Within r2SCAN+rVV10 shifted to the HSE06 gap, Li₂TcBr₆ (space group R-3) is found to have a real part of the refractive index at 589 nm with the electric field perpendicular to c of 2.34 and a RI at 589 nm (along c) of 2.32. Within r2SCAN shifted to the HSE06 gap + spin-orbit coupling, RbPb₂YF₈ (space group Pmmm) is found to have an index of refraction along a at a wavelength of 589 nm of 1.68, an index of refraction for b-polarized light (589 nm) of 1.69 and a RI at 589 nm (along c) of 1.70. NaCrP2O7 (space group P21/c) was studied in r2SCAN+U shifted to the HSE06 gap, where its index of refraction at 589 nm along a principal axis tilted 4° from a equals 1.67, its index of refraction for b-polarized light (589 nm) equals 1.70 and its refractive index approximately perpendicular to (001) at a wavelength of 589 nm equals 1.71. Within r2SCAN+rVV10 shifted to the HSE06 gap, K3BiNp2Se6 (space group C2/m) is found to have a refractive index approximately perpendicular to (001) at a wavelength of 589 nm of 2.42, an index of refraction for b-polarized light (589 nm) of 2.68 and an index of refraction at 589 nm along a principal axis tilted 4° from a of 2.89. LiSrPuO5 (space group C2/c) was studied in r2SCAN shifted to the HSE06 gap, where its index of refraction for b-polarized light (589 nm) equals 2.15, its index of refraction at 589 nm along a principal axis tilted 10° from a equals 2.16 and its refractive index approximately perpendicular to (001) at a wavelength of 589 nm equals 2.18. La2CoAlO6 (space group R-3) was studied in r2SCAN+U shifted to the HSE06 gap, where its real part of the refractive index at 589 nm with the electric field perpendicular to c equals 2.22 and its RI at 589 nm (along c) equals 2.20. Within r2SCAN+rVV10 shifted to the HSE06 gap, KPbAlCl6 (space group P312) is found to have a real part of the refractive index at 589 nm with the electric field perpendicular to c of 1.84 and a RI at 589 nm (along c) of 1.76. Within r2SCAN shifted to the HSE06 gap, ScSnNbO6 (space group P42nm) is found to have a real part of the refractive index at 589 nm with the electric field perpendicular to c of 2.12 and a RI at 589 nm (along c) of 2.24.